Simulation summary

CoH<sub>6</sub>RbSr [F-43m] was studied in r2SCAN + SOC, where its electronic band gap at the r2SCAN+SOC level equals 2.30 eV.
Within HSE, Ta on Hf's site next to interstitial H in HfO2 [Pca21] is found to have an E<sub>bind</sub> (Ta<sub>Hf</sub><sup>•</sup> + H<sub>i</sub><sup>•</sup> -> (Ta<sub>Hf</sub>-H<sub>i</sub>)<sup>••</sup>, positive = bound) of -0.15 eV, an E<sub>bind</sub> (Ta<sub>Hf</sub><sup>•</sup> + H<sub>i</sub>′ -> (Ta<sub>Hf</sub>-H<sub>i</sub>)<sup>×</sup>, positive = bound) of 0.45 eV, an E<sub>bind</sub> (Ta<sub>Hf</sub><sup>×</sup> + H<sub>i</sub>′ -> (Ta<sub>Hf</sub>-H<sub>i</sub>)′, positive = bound) of 0.29 eV, an E<sub>bind</sub> (Ta<sub>Hf</sub>′ + H<sub>i</sub>′ -> (Ta<sub>Hf</sub>-H<sub>i</sub>)′′, positive = bound) of 0.31 eV and an E<sub>bind</sub> (Ta<sub>Hf</sub>′′ + H<sub>i</sub>′ -> (Ta<sub>Hf</sub>-H<sub>i</sub>)′′′, positive = bound) of 0.48 eV.
Within r2SCAN+U shifted to the HSE06 gap, Li4CuNi3O8 [C2/m] is found to have a calculated excess of the optical onset over the energy gap of 0.37 eV, a direct optical absorption onset E<sub>onset</sub> at 10 μm⁻¹ of 2.45 eV, a 589 nm absorption coefficient due to k-conserving transitions of 0.00 per μm and an ideal solar cell efficiency for a 0.5 μm thick absorber with direct absorption only of 13.4 %.
Within r²SCAN, ordered CaAuIn<sub>1.5</sub>Ga<sub>0.5</sub> [Cm] is found to have a C<sub>11</sub> of 114 GPa, a C<sub>12</sub> of 40.2 GPa, a C<sub>13</sub> of 36.2 GPa, a C<sub>22</sub> of 120 GPa, a C<sub>23</sub> of 56.1 GPa and a C<sub>33</sub> of 95.4 GPa.
La<sub>7</sub>PdPt<sub>4</sub> [Cm] was studied in r²SCAN, where its C<sub>11</sub> equals 84.6 GPa, its C<sub>12</sub> equals 51.5 GPa, its C<sub>13</sub> equals 41.6 GPa, its C<sub>22</sub> equals 89.7 GPa, its C<sub>23</sub> equals 38.7 GPa and its C<sub>33</sub> equals 75.3 GPa.
Within rev-vdW-DF2, Br<sub>3</sub>Ti [Fddd] (remark: the magnetic order is undecided) is found to have a site magnetic moment (max.) of 0.81 μB, a J<sub>s</sub> of 0.11 T, an abs(P(E<sub>F</sub>)) of 100 % and an energetic preference for ferromagnetism over the lowest-lying alternative ordering of 1 meV per magnetic atom.
AgC<sub>32</sub>Co<sub>8</sub>Li<sub>7</sub>O<sub>32</sub> [R3m] was studied in r²SCAN, where its calculated band gap E<sub>g</sub> equals 3.63 eV.
Fe<sub>3</sub>Si<sub>2</sub>W [P4/mmm] was studied in revTPSS, where its calculated band gap E<sub>g</sub> equals 0.00 eV.
non-crystalline SnAs<sub>5</sub>SbTe<sub>3</sub> was studied in r2SCAN+rVV10 (remark: a learned potential made the glass), where its mass density (ρ) equals 5.53 g/cm^3.
Within r2SCAN+rVV10, non-crystalline Hf<sub>17.3</sub>Si<sub>11.4</sub>Zr<sub>8.1</sub>O<sub>42.3</sub>N<sub>20.9</sub> (remark: a learned potential made the glass) is found to have a mass density (ρ) of 6.82 g/cm^3.
Ag(111) on ZnWO4(010) (wolframite structure) was studied in r2SCAN+rVV10 (remark: this method failed a lab check: a work of adhesion's change between two substrates), where its separation work equals 0.65 J/m^2, its interfacial work of adhesion (bounded above by 2γ of the metal) equals 0.65 J/m^2 and its contact angle equals 118 degrees.
Within r2SCAN+rVV10 with HSE06 band edges, an AlInP<sub>2</sub>(001) [zincblende (100)]/GeSe(001) junction is found to have a valence band lineup (AlInP<sub>2</sub> measured from GeSe) of -0.43 eV and a conduction band lineup (AlInP<sub>2</sub> measured from GeSe) of 0.43 eV.
GeLaNb [P4/nmm] was studied in PET-OMat-S (machine-learned potential), where its lowest zone-center optical phonon frequency (negative if imaginary) equals 76.31 cm⁻¹.
Within r2SCAN+rVV10, 1T-Se<sub>2</sub>Ta is found to have a density of electronic states at ε<sub>F</sub> of 0.53 per eV per atom.
Within r2SCAN0, N at the O position (5-fold site) in O<sub>3</sub>SrTi [Imma] (N doping level: 4.17%) is found to have a calculated energy of the lowest unoccupied state relative to the highest occupied state of 2.932 eV, a net magnetic moment of the simulation cell (spin only) of 1 μB and a max. atomic spin moment m<sub>s</sub> of 0.689 μB.
P<sub>2</sub>Sb<sub>2</sub>TaTi<sub>3</sub> [P3m1] (with the lattice vectors of ZrTi<sub>3</sub>Sb<sub>2</sub>P<sub>2</sub>) was studied in r²SCAN (remark: without LO-TO splitting), where its highest-frequency Γ mode without LO–TO splitting equals 394 cm⁻¹.
Within r2SCAN+rVV10, HgGe4I8 [C2/m] is found to have a closest Ge–I contact distance of 2.93 Å and a closest Hg–I contact distance of 3.60 Å.
Within r²SCAN, BaCsO<sub>4</sub>Pu [I4mm] is found to have a magnetization M of 0.00 μB per atom.
Within r²SCAN, LiYMo2O8 [P-1] is found to have an E above hull of 7 meV atom⁻¹, an E<sub>coh</sub> of 5.91 eV atom⁻¹ and a calculated density of 4.44 g/cm^3. When LiYMo2O8 (scheelite, I41/a) is measured, the density is 4.67 g/cm³ (single crystal).
Within r2SCAN+rVV10, ordered In<sub>0.875</sub>Ga<sub>0.125</sub>P [F-43m] is found to have a mean on-site interatomic force constant (IFC) for In of 149 N/m, a mean on-site interatomic force constant (IFC) for Ga of 134 N/m and a mean on-site interatomic force constant (IFC) for P of 172 N/m.
Within r2SCAN+rVV10, Rb2Mn3Se4 [Ibam] is found to have an E above hull of 0.0 meV atom⁻¹, an E<sub>coh</sub> of 3.74 eV atom⁻¹ and a calculated density of 4.44 g/cm^3.
Within r2SCAN+U, BaDy<sub>2</sub>NiO<sub>5</sub> [Immm] is found to have a mean Ba Bader volume of 22.9 Å^3, a mean Dy Bader volume of 13.3 Å^3, a mean Ni Bader volume of 8.5 Å^3 and a mean O Bader volume of 13.0 Å^3.
Within r2SCAN+U, CrFO<sub>4</sub>S [C2/c] is found to have a bulk modulus K of 74 GPa.
Interstitial F in amorphous LaAlO3 was studied in HSE (remark: this method missed its lab check; a learned potential made the glass; only 2 of 6 sites gave a value), where its site-to-site standard deviation of the vertical transition level (0 → -1) relative to the valence band maximum equals 0.02 eV.
Within a photodiode's simulation (drift-diffusion, with HSE06's gap and AMSET on r2SCAN's bands), AlGaSe<sub>3</sub> [Cm] (wavelength: 470, thickness: 400, diameter: 20, bias: 0.8, gap: HSE06, bands: semilocal) is found to have a photodiode cut-off frequency of 19.25 GHz, a quantum efficiency at a wavelength of 470 nm of 61 %, a bandwidth-efficiency product of 11.73 GHz and a photocurrent density at saturation of 3977.3 A/cm².
An Ag-on-Ga antisite defect in orthorhombic AgGaS<sub>2</sub> (growth conditions giving the lowest defect formation energy) was studied in r2SCAN with HSE06 band edges, where its formation energy E<sub>f</sub> of the defect with charge -1 for a Fermi level at the top of the valence band equals 2.16 eV and its formation energy E<sub>f</sub> of the defect with charge -2 for a Fermi level at the top of the valence band equals 3.69 eV.
Within r²SCAN, La<sub>2</sub>Zn<sub>3</sub> [Fdd2] is found to have a color coordinate L* of 85, a CIELAB a* of -2, a CIE b* of 4 and a CIELAB chroma C* of 4.
O<sub>6</sub>SbTc<sub>2</sub> [C2/c] was studied in r²SCAN, where its closest Tc–O contact distance equals 1.89 Å and its closest Sb–O contact distance equals 2.01 Å.
A (10-10) thin film of Ag<sub>2</sub>CrO<sub>2</sub> (approximately 10 Å thick, with Na on the outermost Ag sites) was studied in HSE, where its magnetization M equals 0.57 μB per atom.
the a-Al<sub>2</sub>O<sub>3</sub>–crystalline Ir<sub>3</sub>Ni interface was studied in r2SCAN with HSE06 band edges (remark: a learned potential made the glass; doubtful), where its p-SBH equals 3.357 eV.
A neutral missing Mg atom in MgN<sub>2</sub>Ta [I4<sub>1</sub>/amd] was studied in r²SCAN, where its net magnetic moment of the vacancy supercell relative to the pristine supercell equals 0.00 μB.
Within r2SCAN+rVV10, As<sub>2</sub>Cd<sub>2</sub>Sr [P-3m1] is found to have a square root of the per-axis mean-square displacement (MSD) of Sr at 0 K of 0.044 Å, a square root of the per-axis mean-square displacement (MSD) of Cd at 0 K of 0.043 Å and a square root of the per-axis mean-square displacement (MSD) of As at 0 K of 0.043 Å.